First-principles data

Pb2OS [P-4m2] was studied in rev-vdW-DF2, where its unit cell volume equals 90.92 Å³ and its number of formula units Z equals 1.